According to r2SCAN, harmonic, Li2MgHf2N4 in R-3m has an upper-to-lower edge frequency ratio of the lowest phonon band gap (r2SCAN, 1 if no gap) of 1, a vibrational zero-point energy at the r²SCAN level of 73.4 meV atom⁻¹ and a r2SCAN vibrational entropy at 298 K of 148.5 J/(mol K).